Computed values

HfNiSi2 (100) surface [P4/nmm, No. 129], 3.7-Å-thick slab / PBEsol+DMFT / coefficient of the T-linear term in the electronic heat capacity: 8.500 mJ/(mol K²)
ZrAl3-type Pd3In [I4/mmm, No. 139] / r2SCAN / phonon entropy Sph(50 K): 18.0 J/(mol K) / phonon entropy Sph(100 K): 57.6 J/(mol K) / phonon entropy Sph(200 K): 116.8 J/(mol K) / phonon entropy Sph(298 K): 154.4 J/(mol K) / phonon entropy Sph(600 K): 222.8 J/(mol K) / phonon entropy Sph(1000 K): 273.6 J/(mol K)
Fe15Pd [Pm-3m, No. 221] / r2SCAN / formation energy relative to the convex hull: 1 meV per atom / crystal binding energy relative to isolated atoms: 4.65 eV/atom / density of states at the Fermi energy: 0.66 per eV per atom / γ_bare: 24.8 mJ/(mol K²) / theoretical density: 8.19 g/cm3
FeRhPt6 [P4/mmm, No. 123] / r2SCAN / formation energy relative to the convex hull: 32 meV per atom / crystal binding energy relative to isolated atoms: 5.67 eV/atom / density of states at the Fermi energy: 0.99 per eV per atom / γ_bare: 18.72 mJ/(mol K²) / theoretical density: 18.59 g/cm3 / DFT+SOC formation energy: -0.137 eV/atom
Mg3IrCu [Cmcm, No. 63] / r2SCAN / formation energy relative to the convex hull: 66 meV per atom / crystal binding energy relative to isolated atoms: 3.46 eV/atom / density of states at the Fermi energy: 0.34 per eV per atom / γ_bare: 4.05 mJ/(mol K²) / theoretical density: 6.73 g/cm3 / DFT+SOC formation energy: -0.211 eV/atom
HfNbAg [P4/nmm], (001) surface, 9.6 Å film / PBEsol+DMFT / coefficient of the T-linear term in the electronic heat capacity: 13.911 mJ/(mol K²)
bulk PtGa2 / r2SCAN / relative volume change upon formation from the pure elements: -2.71 % / heat of formation: -182.4 kJ/mol / E_hull (compound itself excluded from the hull): -12.6 kJ/mol
LaIn2Al [P4/mmm, No. 123] / r2SCAN / formation energy relative to the convex hull: 99 meV per atom / crystal binding energy relative to isolated atoms: 3.54 eV/atom / density of states at the Fermi energy: 0.54 per eV per atom / γ_bare: 5.12 mJ/(mol K²) / theoretical density: 6.46 g/cm3
Co3Bi2S2 [C2/m, No. 12] / r2SCAN+rVV10 / formation energy relative to the convex hull: 108 meV per atom / crystal binding energy relative to isolated atoms: 3.92 eV/atom / density of states at the Fermi energy: 0.31 per eV per atom / γ_bare: 5.11 mJ/(mol K²) / theoretical density: 8.84 g/cm3 / DFT+SOC formation energy: -0.135 eV/atom
Sr2MnMoO6 [I4/m, No. 87] / r2SCAN+U / phonon entropy Sph(50 K): 15 J/(mol K) / phonon entropy Sph(100 K): 59 J/(mol K) / phonon entropy Sph(200 K): 150 J/(mol K) / phonon entropy Sph(298 K): 225 J/(mol K) / phonon entropy Sph(600 K): 379 J/(mol K) / phonon entropy Sph(1000 K): 502 J/(mol K)
Y2ScAlC [P4/mmm, No. 123] / r2SCAN / formation energy relative to the convex hull: 16 meV per atom / crystal binding energy relative to isolated atoms: 5.27 eV/atom / density of states at the Fermi energy: 0.14 per eV per atom / γ_bare: 1.70 mJ/(mol K²) / theoretical density: 4.02 g/cm3
CoNi2 (100) surface [C2/c, No. 15], 8.0-Å-thick slab / PBEsol+DMFT / coefficient of the T-linear term in the electronic heat capacity: 100.86 mJ/(mol K²)